Q: What does PET-MAD-S 1.6 (machine-learned potential) give for Mg$_3$Bi in Pm$\bar{3}$m?
A: The unit cell volume is 95.61 Å³ and the number of atoms in the cell is 4.

Q: What does r2SCAN give for Lu6FeSb2 in P-62m?
A: The volume of the unit cell is 225.5 Å³ and the number of atoms in the cell is 9.